Calculated properties

| formula | symmetry | method | remark | result | experiment |
|---|---|---|---|---|---|
| Mg2VRh5B2 | P4/mbm | r²SCAN+rVV10 | the magnetic order is undecided | largest atomic moment 0.62 μB; magnetisation 0.00 T; size of the spin polarisation at Fermi level 0.00 %; lead of parallel spins over the best other order -2 meV per magnetic atom | - |
| Cu4BiO4 | P-1 | r²SCAN+rVV10 | - | largest atomic moment 0.54 μB; magnetisation 0.10 T; size of the spin polarisation at Fermi level 81 % | - |
| zincblende CrTe | - | DFT (r2SCAN) | - | largest atomic moment 3.74 μB; magnetisation 0.77 T; size of the spin polarisation at Fermi level 100 %; lead of parallel spins over the best other order 206 meV per magnetic atom | CrTe (NiAs type, P63/mmc): ordered moment 2.45 μB (for Cr), saturation magnetisation 0.31 T (293 K) |
| Na5Ca7Co4N12 | C2 | DFT (r2SCAN) | - | largest atomic moment 1.68 μB; magnetisation 0.00 T; size of the spin polarisation at Fermi level 11 %; lead of parallel spins over the best other order -28 meV per magnetic atom | - |
| W8AlY7O32 | Fmmm | r²SCAN+U | the magnetic order is undecided | largest atomic moment 0.44 μB; magnetisation 0.08 T; lead of parallel spins over the best other order -1 meV per magnetic atom | - |
| Cr2Sc4O9 | P-3c1 | DFT (r2SCAN) | - | largest atomic moment 2.40 μB; magnetisation 0.00 T; lead of parallel spins over the best other order -18 meV per magnetic atom | - |
| ordered Ba1.875Ca0.125CuO3 | C2 | hybrid DFT (HSE06) | the magnetic order is undecided | largest atomic moment 0.62 μB; magnetisation 0.00 T; lead of parallel spins over the best other order -136 meV per magnetic atom | - |
| Ba2SrLaRu2Ta2O12 | P42/nnm | DFT (r2SCAN) | the magnetic order is undecided | largest atomic moment 0.32 μB; magnetisation 0.04 T; size of the spin polarisation at Fermi level 100 %; lead of parallel spins over the best other order 2.5 meV per magnetic atom | - |
| TiCu3O4 | C2/m | r²SCAN+U | - | largest atomic moment 0.68 μB; magnetisation 0.00 T; lead of parallel spins over the best other order -2 meV per magnetic atom | - |
| VHfO4 | C2/m | r²SCAN+U | the magnetic order is undecided | largest atomic moment 0.74 μB; magnetisation 0.15 T; lead of parallel spins over the best other order 0.0 meV per magnetic atom | - |
| ordered NiHf0.5Zr0.5S3 | C2/m | r²SCAN+rVV10 | - | largest atomic moment 1.23 μB; magnetisation 0.00 T; lead of parallel spins over the best other order -47 meV per magnetic atom | - |
| CuMgNiCoSe4 | P21/m | r²SCAN+rVV10 | the magnetic order is undecided | largest atomic moment 2.26 μB; magnetisation 0.03 T; size of the spin polarisation at Fermi level 12 % | - |